Simulation summary

According to DFT-r2SCAN, rhombohedral CuSc5Se6S2 (R3m) has a unit cell volume (hexagonal axes, Z = 3) of 987.5 Å³. According to r2SCAN+rVV10, orthorhombic ScCuBaTeS2 (Cmcm) has a unit cell volume (Z = 4) of 597.6 Å³. According to PET-OMat-S (machine-learned potential), Mo2Si (I4/mcm) has a unit cell volume (12 atoms) of 175.0 Å³. At the SevenNet-l3i5 (machine-learned potential) level, orthorhombic Nb3HfCN3 (Amm2) shows a unit cell volume (Z = 2) of 182.3 Å³.